r²SCAN run on Rh4Pt (space group #87) finished: E_f = 0.0 eV atom⁻¹
r²SCAN run on La2NiIn (space group #123) finished: ωp = 4.45 eV, rms band velocity at the Fermi level = 5.41 ×10⁵ m/s, bulk resistivity × electron mean free path = 14.3 ×10⁻¹⁶ Ω m², smallest principal plasma frequency = 4.25 eV, highest plasma frequency ωp in any direction = 4.54 eV, resistivity–mean free path product along the best axis = 13.0 ×10⁻¹⁶ Ω m²
r2SCAN+D3(BJ) run on 3R-NbS2 (space group #160), +3% uniaxial strain along [11-20], other dimensions held finished: mean nearest-neighbour (NN) spacing = 2.474 Å, d_min(S–first shell) = 2.472 Å, maximum first-shell bond length around sulfur = 2.491 Å
r2SCAN+rVV10 run on LaCeBr4 (space group #10) finished: La atomic magnetic moment μ(La) = 0.06 Bohr magnetons, Ce atomic magnetic moment μ(Ce) = 1.33 Bohr magnetons
r2SCAN+rVV10 run on InAlSeS2 (space group #36), at 300 K finished: median velocity of phonons carrying heat along the worst-conducting direction = 1.5 km s⁻¹, median heat-carrier lifetime in the least thermally conductive direction = 70 ps
HSE06 run on α-Al2O3, Y on the Al site next to Y on the Al site (Y(Al)–Y(Al)) finished: complex binding energy (positive means attraction) for EF at the VBM = 0.05 eV, complex binding energy (positive means attraction) for EF at midgap = 0.10 eV, complex binding energy (positive means attraction) for EF at the CBM = 0.34 eV, complex binding energy (positive means attraction) for neutral defects = 0.10 eV
r²SCAN run on SrMgZn2 (space group Pnma) finished: B0 = 38 GPa
HSE06 run on Cu2B2S3Se (space group P1) finished: E_f = -0.4 eV atom⁻¹
r²SCAN run on LiCu5F12 (space group #65) finished: spontaneous magnetization = 0.35 T, spin polarization P at the Fermi energy = -100 %
r²SCAN run on Sc2CrInC (space group #123) finished: average spin moment per Cr atom including induced moments = 2.73 Bohr magnetons
r2SCAN+rVV10 run on AsO2 (space group #62) finished: n(As 4s) per atom summed over filled states = 1.0, occupied As 4s band center relative to the valence band maximum = -7.15 eV, n(As 4p) per atom summed over filled states = 1.4, occupied As 4p band center relative to the valence band maximum = -4.24 eV, n(O 2p) per atom summed over filled states = 4.9, occupied O 2p band center relative to the valence band maximum = -2.66 eV
r²SCAN run on CuMg(SeO4)2 (space group #14) finished: root-mean-square displacement of Cu along one axis at 0 K = 0.045 Å, root-mean-square displacement of Mg along one axis at 0 K = 0.052 Å, root-mean-square displacement of Se along one axis at 0 K = 0.036 Å, root-mean-square displacement of O along one axis at 0 K = 0.061 Å
r²SCAN run on CaIrSiN (space group #129) finished: reflectivity (450 nm) = 24 %, reflectivity (550 nm) = 39 %, reflectivity (633 nm) = 44 %, reflectivity (650 nm) = 45 %
r²SCAN run on TiNbSnB (space group P-6m2) finished: CIE 1976 lightness = 76, a* = -3, b* = 0.00, C*ab = 3
r2SCAN+rVV10 run on Fd-3m YNi2(100) on Pm-3m MgAu(100) finished: work of separation per unit area = 3.02 J/m², smallest cross-interface atomic separation = 2.57 Å, CPD = -1.98 eV
r2SCAN+rVV10 run on Ba2SrAg3Bi4 (space group #115) finished: B0 = 44 GPa